compound & symmetry & functional & long-wavelength refractive index n$_∞$ averaged over polarisation directions \\
\hline
Zr$_2$N$_2$O & I4/mmm & DFT-PBEsol & 2.432 \\